Computed values

Fe2CoPtNi4 (space group Pmm2)
functional: GGA-PBEsol
remark: another spin order may be lower
total magnetization per formula unit: 10.30 Bohr magnetons

Na$_3$BaLaO$_4$ (space group #12)
functional: r²SCAN
total moment μ$_{tot}$: 0.00 μB per formula unit

TiNiIr2 (space group Cmmm)
functional: r²SCAN
net moment: 0.00 μB/formula unit

Fe$_4$Co$_2$GaSb$_2$ (space group #63)
functional: r²SCAN
total moment μ$_{tot}$: 14.72 μB per formula unit